Ni2Pt9Zn (space group P4/mmm, #123)
functional: r2SCAN
average volume of nickel atoms by Bader partitioning: 9.9 Å³
average volume of platinum atoms by Bader partitioning: 16.0 Å³
average volume of zinc atoms by Bader partitioning: 9.6 Å³

Rb2GeCl2Br4 (space group C2/m, #12)
functional: r2SCAN
lowest zone-centre optic mode frequency (negative when imaginary): 14.93 1/cm

Mn6GePo4 (space group P4/nmm, #129)
functional: r2SCANh
band gap calculated with the r2SCANh hybrid functional: 0.93 eV
difference between the direct and fundamental band gaps (r2SCANh): 0.00 eV

LaZnSbO (space group P4/nmm, #129), p-type carriers
functional: r2SCAN + spin-orbit coupling
remark: The undoped crystal's own electrons and holes change the coefficient by 10 μV/K or more up to 10¹⁹ per cm³ at 300 K, up to 10²⁰ at 600 K and up to 10²⁰ at 900 K, and the second set's often at heavier doping and lower temperature too. Those values, of which some even have their sign reversed, hang on the gap, and on giving electrons and holes the same relaxation time. r2SCAN can close a real gap. HSE06 gives these bands a gap of 0.36 eV
thermopower at 600 K for a doping level of 1e+18 cm⁻³: -43 μV/K
thermopower at 600 K for a doping level of 1e+19 cm⁻³: -1 μV/K
thermopower at 600 K for a doping level of 1e+20 cm⁻³: 148 μV/K
thermopower at 600 K for a doping level of 1e+21 cm⁻³: 70 μV/K

Ta2MoO7 (space group P21/c, #14)
functional: r2SCAN+U+rVV10
remark: the magnetic order is undecided
site magnetic moment (max.): 1.25 Bohr magnetons
saturation magnetization: 0.20 T
Fermi-level spin polarization magnitude: 100 %
magnetic energy difference ΔE = E_other − EFM (lowest-energy other order): 0.0 meV per magnetic atom

C10HgMn2O10 (space group P-1, #2), under 4.5 GPa pressure
functional: HSE06+BSE
Eb^exc of the direct-exciton ground state: 1.007 eV
first bright exciton energy EX: 3.328 eV
RI at 589 nm (incl. excitons): 2.309

Ti5VAu2 (space group P-4m2, #115)
functional: r2SCAN
modulus of elasticity in shear: 79.1 GPa
Young's modulus: 201 GPa
ν: 0.27
ρ: 8.78 g/cm³
bulk modulus B: 144 GPa
elastic anisotropy (universal index): 0.07

SrCd4Sn2 (space group Cmmm, #65)
functional: r2SCAN
volume: 26 Å^3/atom

Pb2VOF6 (space group C2/c, #15)
functional: r2SCAN+U
abs(m_spin) on V (SOC): 0.73 Bohr magnetons
spin contribution to the total magnetic moment with SOC: 1.00 μB per formula unit

Zn3Al (space group C2/m)
functional: r2SCAN
position of the reflectivity dip: 520 nm
reflectance at the local minimum of the reflection spectrum: 72 %

W3MoTe6Se2 (space group P-6m2, #187), T = 600 K
functional: r2SCAN+rVV10
median group velocity of heat-carrying phonons along the direction of highest thermal conductivity: 1.9 km/s
median lifetime of heat-carrying phonons along the direction of highest thermal conductivity: 23 ps

LaIr2Zn4 (space group P42/mnm, #136)
functional: r2SCAN
position of the reflectivity dip: 650 nm
reflectance at the local minimum of the reflection spectrum: 56 %

Zn5S4Se (space group Imm2, #44)
functional: N12
remark: doubtful: it includes the strain energy of another functional's geometry
formation energy from the elements: -0.7 eV atom⁻¹

MAX-phase Ti2AlN(0001)/cubic Si(111)
functional: r2SCAN+rVV10
remark: this method failed a lab check: work of separation
work of separation (WoS): 4.07 J/m2

Ca2Ag4Zn5 (space group Fmmm, #69)
functional: r2SCAN
unscreened Drude plasma frequency ħω_p: 5.28 eV
smallest principal value of unscreened ħω_p: 5.02 eV
lowest plasmon frequency: 9.02 eV
quasi-static Q_LSPR (−ε1/ε2) at 633 nm: 0.87
solar absorptance at zero transmittance: 27 %
T_vis of a 10 nm film: 32 %

Mo2Mn4Zn5Al2B2 (space group Cmmm, #65)
functional: r2SCAN
bulk modulus B0: 125 GPa